Simulation summary

orthorhombic Ir2CuAl8 (Immm) by r2SCAN meta-GGA => unit-cell volume 328.7 Å³, number of formula units Z 2
monoclinic Cu4Hg2Sn2SeSTe6 (Cm) by MACE-MPA-0 (machine-learned potential) => unit-cell volume 938.2 Å³, number of formula units Z 2, volume per atom 29.32 Å³
MnP-type zirconium monotelluride by DFT-LDA => unit-cell volume 188.0 Å³, number of atoms in the cell 8
orthorhombic HfMn4P2 (Pmn2_1) by DFT (PBE) => unit-cell volume (14 atoms) 171.4 Å³, volume per atom 12.24 Å³
Zn3P2 (Ia-3) by DFT (PBE) => unit-cell volume (Z = 16) 1506 Å³, volume per atom 18.82 Å³
Sc3Cu4Ge2Si2 (Immm) by r2SCAN meta-GGA => unit-cell volume 335.5 Å³, number of atoms in the cell 22
trigonal Ge2Al2Te5 (P-3m1) by rVV10 => unit-cell volume (Z = 1) 255.1 Å³, volume per atom 28.34 Å³
rhombohedral hafnium disulfide (R-3m) by DFT-LDA => unit-cell volume (hexagonal axes, Z = 6) 377.7 Å³